First-principles data

the gold bromide AuBr (Fm-3m) was studied in optB88-vdW, where its volume of the unit cell equals 197.9 Å³ and its number of formula units Z equals 4.

the beryllium zinc telluride BeZnTe2 (Pna21) was studied in MACE-MPA-0 (machine-learned potential), where its unit-cell volume (Z = 4) equals 421.4 Å³.

the cesium sodium sulfide CsNaS (R-3m) was studied in DFT (r2SCAN), where its conventional cell volume (hexagonal axes) equals 622.0 Å³ and its number of atoms in the cell equals 18.

Within DFT (r2SCAN), La3Sc2Al3O12 (Ia-3d) is found to have a cell volume V of 2059 Å³, a number of formula units Z of 8 and a volume per atom of 12.87 Å³.